rock-salt YAs (Fm-3m) by PET-OMAD-S (machine-learned potential) → mean linear thermal expansion coefficient at 300 K 8.439 10⁻⁶/K, mean Grüneisen parameter at 300 K 1.286, heat capacity at constant pressure at 300 K 48.04 J/(mol K), entropy at 298.15 K 68.72 J/(mol K)
IrAgGa4 (Cmmm) by r2SCAN meta-GGA → energy above hull 97 meV/atom, cohesive energy 3.74 eV/atom, states at Fermi level 0.24 per eV per atom, unenhanced Sommerfeld coefficient 3.36 mJ/(mol K²), density 9.16 g/cm³, formation energy with spin-orbit coupling -0.174 eV/atom